Crystal & Symmetry & Method & Result \\
\hline
Rb2VS3 & Cmcm & r2SCAN+rVV10 & EFG V$_{zz}$ (Rb) -4.02 ×10²¹ V/m²; η$_Q$(Rb) 0.92; magnitude of C$_Q$(Rb) 13.0 MHz; highest Rb NQR frequency 7.36 MHz; EFG V$_{zz}$ (V) 8.37 ×10²¹ V/m²; η$_Q$(V) 0.00 \\
Fr$_2$NiP$_2$ & Cmcm, No. 63 & r2SCAN+rVV10 & distance between nearest phosphorus atoms 2.17 angstrom; distance between the nearest nickel and phosphorus atoms 2.24 angstrom; distance between the nearest francium and nickel atoms 3.47 angstrom; distance between the nearest francium and phosphorus atoms 3.57 angstrom \\
SrMg6In2 & P4/mmm & DFT-r2SCAN & absorption cross section per unit volume of a small sphere in water from 400 to 700 nm 12 μm²/μm³; absorption cross section per unit volume of a small sphere in water from 700 to 1350 nm 3.3 μm²/μm³ \\
LaAg$_2$Al & Pnma, No. 62 & DFT-r2SCAN & V/N 22.3 Å^3/atom \\